| crystal | symmetry | method | result |
|---|---|---|---|
| Hg2Zn4Se5Te | P3m1 | SevenNet-l3i5 (machine-learned potential) | unit cell volume (Z = 1) 321.8 Å³; volume per atom 26.82 Å³ |
| Hg4O2TeS | Cm, No. 8 | MACE-MPA-0 (machine-learned potential) | unit cell volume 382.0 Å³; number of atoms in the cell 16; volume per atom 23.87 Å³ |
| In2GaNaF6 | R-3m, No. 166 | r2SCAN+SOC | unit cell volume (hexagonal axes) 443.8 Å³; number of formula units Z 3 |
| TlAgS | P-6m2, No. 187 | DFT (r2SCAN) | unit cell volume 73.43 Å³; number of formula units Z 1 |